## NaLiSe in F-43m, no. 216
DFT (PBE) results
unit cell volume (Z = 4): 273.7 Å³

## 8H-ZnS
DFT (LDA) results
volume of the unit cell (Z = 8): 303.3 Å³

## HfWO5 in Pm, no. 6
DFT (PBE) results
unit cell volume: 98.33 Å³
number of formula units Z: 1

## ordered NbW0.5Mo0.5 in P4/mmm, no. 123
DFT (PBEsol) results
unit cell volume (4 atoms): 65.56 Å³
volume per atom: 16.39 Å³

## Pd9Al2In in Immm, no. 71
DFT (PBEsol) results
unit cell volume: 354.5 Å³
number of atoms in the cell: 24

## MgPb3S4 in C2/m
r2SCAN+rVV10+SOC results
unit cell volume (16 atoms): 385.1 Å³

## ordered GaTe0.5Se0.5 in P-6m2, no. 187
PBE+D3(BJ) results
conventional cell volume: 216.2 Å³
number of atoms in the cell: 8
volume per atom: 27.03 Å³

## TlAsBr4 in C2/c
r2SCAN+rVV10 results
unit cell volume: 777.8 Å³
number of formula units Z: 4